According to r2SCAN, Ru<sub>5</sub>FeTi<sub>2</sub>B<sub>2</sub> in P4/mbm has a maximum magnetic moment on an individual atom of 2.95 μ_B, a saturation magnetization of 0.00 T, an absolute spin polarisation at the Fermi level of 0.00 % and a lowest energy among non-FM spin configurations, referenced to FM of -43 meV per magnetic atom.
At the r2SCAN level, CuCo<sub>8</sub> in I4/mmm shows a maximum magnetic moment on an individual atom of 1.95 μ_B, a saturation magnetization of 1.75 T, an absolute spin polarisation at the Fermi level of 60 % and a lowest energy among non-FM spin configurations, referenced to FM of 225 meV per magnetic atom.
According to r2SCAN, AlNiNb<sub>6</sub> in Pm-3 has a maximum magnetic moment on an individual atom of 0.48 μ_B, a saturation magnetization of 0.15 T and an absolute spin polarisation at the Fermi level of 13 %.
According to r2SCAN+U, FePd15O16 in Fmmm (remark: the magnetic order is undecided) has a maximum magnetic moment on an individual atom of 3.42 μ_B, a saturation magnetization of 0.11 T, an absolute spin polarisation at the Fermi level of 10 % and a lowest energy among non-FM spin configurations, referenced to FM of 0.0 meV per magnetic atom.
According to r2SCAN, BaYGe2 in P4/mmm (remark: the magnetic order is undecided) has a maximum magnetic moment on an individual atom of 0.17 μ_B, a saturation magnetization of 0.00 T, an absolute spin polarisation at the Fermi level of 0.00 % and a lowest energy among non-FM spin configurations, referenced to FM of -2 meV per magnetic atom.
According to r2SCAN, Mn<sub>2</sub>SiB<sub>2</sub> in P4/mbm has a maximum magnetic moment on an individual atom of 2.17 μ_B, a saturation magnetization of 0.00 T, an absolute spin polarisation at the Fermi level of 0.00 % and a lowest energy among non-FM spin configurations, referenced to FM of -95 meV per magnetic atom.
At the PBEsol level, Al<sub>5</sub>Rh<sub>6</sub>Co<sub>5</sub> in Pmma (remark: the magnetic order is undecided) shows a maximum magnetic moment on an individual atom of 1.88 μ_B, a saturation magnetization of 0.54 T, an absolute spin polarisation at the Fermi level of 43 % and a lowest energy among non-FM spin configurations, referenced to FM of 0.0 meV per magnetic atom.
At the r2SCANh level, Cr<sub>2</sub>BaO<sub>6</sub> in Cmcm (remark: the magnetic order is undecided) shows a maximum magnetic moment on an individual atom of 0.84 μ_B, a saturation magnetization of 0.18 T and a lowest energy among non-FM spin configurations, referenced to FM of 0.0 meV per magnetic atom.
At the r2SCAN level, AlNi<sub>3</sub>Fe<sub>2</sub> in P4/mmm shows a maximum magnetic moment on an individual atom of 3.02 μ_B, a saturation magnetization of 0.00 T, an absolute spin polarisation at the Fermi level of 0.00 % and a lowest energy among non-FM spin configurations, referenced to FM of -6 meV per magnetic atom.
At the r2SCAN+U level, VY<sub>3</sub>O<sub>6</sub> in R-3 (remark: the magnetic order is undecided) shows a maximum magnetic moment on an individual atom of 1.59 μ_B, a saturation magnetization of 0.17 T and a lowest energy among non-FM spin configurations, referenced to FM of 0.0 meV per magnetic atom.
At the r2SCAN level, SrCe2O4 in Cc (remark: the magnetic order is undecided) shows a maximum magnetic moment on an individual atom of 0.93 μ_B, a saturation magnetization of 0.22 T and a lowest energy among non-FM spin configurations, referenced to FM of 1 meV per magnetic atom.
At the r2SCAN level, Mn2Fe3Al4 in C2/m (remark: the magnetic order is undecided) shows a maximum magnetic moment on an individual atom of 3.20 μ_B, a saturation magnetization of 0.00 T, an absolute spin polarisation at the Fermi level of 0.00 % and a lowest energy among non-FM spin configurations, referenced to FM of -3 meV per magnetic atom.